First-principles data

We ran CHGNet 0.3.0 (machine-learned potential) on tetragonal ordered Ga0.8Al0.2P (I-4m2) and found that its unit cell volume is 417.1 Å³, its number of atoms in the cell is 20 and its volume per atom is 20.86 Å³. When trigonal SrAl2SnO6 (P-3m1) is calculated with rev-vdW-DF2, the cell volume (Z = 1) is 122.2 Å³. When hexagonal BaMg3Rh2 (P6/mmm) is calculated with DFT (r2SCAN), the volume of the conventional unit cell (6 atoms) is 132.4 Å³ and the volume per atom is 22.06 Å³. We ran DFT (LDA) on α-zirconium (P6_3/mmc) and found that its conventional cell volume (2 atoms) is 43.58 Å³. When rhombohedral CaPbTl2Se2Br2 (R3m) is calculated with r2SCAN+rVV10, the unit cell volume (hexagonal axes) is 761.3 Å³ and the number of formula units Z is 3. We ran LAK on cubic titanium nickel tin (F-43m) and found that its unit-cell volume is 215.5 Å³ and its number of atoms in the cell is 12. We ran hybrid DFT (HSE06) on monoclinic Al2TaC2 (C2/c) and found that its unit cell volume (Z = 4) is 234.1 Å³. When tetragonal CeCoIrGe2 (I-4m2) is calculated with DFT-PBEsol, the unit cell volume is 167.5 Å³, the number of atoms in the cell is 10 and the volume per atom is 16.75 Å³.